Simulation summary

| Compound | Symmetry | Case | Functional | Result |
|---|---|---|---|---|
| AsBi₂Y₃ | #164 | - | r²SCAN+rVV10 | energy above the convex hull 28 meV/atom; cohesive energy (E_coh) 4.87 eV per atom; D(E_F) 0.13 per eV per atom; Sommerfeld parameter γ from the bare DOS at E_F 1.92 mJ/(mol K²); density 7.32 g/cm3; formation energy with SOC -1.336 eV per atom |
| Mn₃Mo₄ | #191 | - | DFT-r2SCAN | energy above the convex hull 108 meV/atom; cohesive energy (E_coh) 4.49 eV per atom; D(E_F) 0.58 per eV per atom; Sommerfeld parameter γ from the bare DOS at E_F 9.59 mJ/(mol K²); density 9.09 g/cm3 |
| CoIr₉Ru₂ | #123 | under biaxial strain of +0.5% in the (100) plane | PBEsol+DMFT | linear specific heat coefficient γ 27.98 mJ/(mol K²) |
| Ba₅OSe₄ | #79 | - | r²SCAN+rVV10 | lattice vibrational entropy at 50 K 83 J/(mol K); lattice vibrational entropy at 100 K 200 J/(mol K); lattice vibrational entropy at 200 K 353 J/(mol K); lattice vibrational entropy at 298 K 449 J/(mol K); lattice vibrational entropy at 600 K 621 J/(mol K); lattice vibrational entropy at 1000 K 748 J/(mol K) |